| formula | space group | method | result |
|---|---|---|---|
| SrTiV2O8 | No. 164 | DFT (PBEsol) | cell volume (12 atoms) 173.2 Å³ |
| Mg4SnZnO6 | No. 12 | DFT (PBEsol) | cell volume 254.6 Å³; number of atoms in the cell 24; volume per atom 10.61 Å³ |
| Lu2PBi | No. 166 | PET-OMat-S (machine-learned potential) | cell volume (hexagonal axes, 12 atoms) 303.0 Å³ |
| Si2GeO6 | C222 | SevenNet-l3i5 (machine-learned potential) | cell volume 267.8 Å³; number of atoms in the cell 18 |
| CdZnInOF5 | No. 29 | r2SCAN+rVV10 | cell volume (36 atoms) 436.7 Å³ |
| VMnB8 | P2/m | DFT (PBE) | cell volume (Z = 1) 74.68 Å³; volume per atom 7.468 Å³ |
| Y2PtAu | No. 225 | DFT (PBEsol) | cell volume (Z = 4) 342.2 Å³; volume per atom 21.38 Å³ |
| TmMg3 | No. 221 | DFT (PBEsol) | cell volume (4 atoms) 101.7 Å³ |
| BaNiZnAs2 | No. 119 | SevenNet-l3i5 (machine-learned potential) | cell volume (Z = 2) 214.1 Å³ |
| CdTaNbO6 | Cm | DFT (PBEsol) | cell volume (18 atoms) 239.4 Å³ |
| alpha-GaAsO4 | No. 152 | DFT (PBE) | cell volume 262.8 Å³; number of formula units Z 3; volume per atom 14.60 Å³ |
| CaSn2Se4F2 | No. 12 | DFT (r2SCAN) | cell volume (Z = 2) 438.3 Å³ |